Computed values

r²SCAN+D3(BJ) gives C₃H₉ClSi [P2₁/m, monoclinic] (at 1.5 GPa) a calculated band gap of 6.77 eV.
r²SCAN predicts that CeCu4Hg [F-43m] has a field gradient Vzz (Cu) of -5.13 ×10²¹ V/m², a field gradient's asymmetry (Cu) of 0.01, a quadrupole coupling size (Cu) of 27.3 MHz and a highest NQR line (Cu) of 13.6 MHz.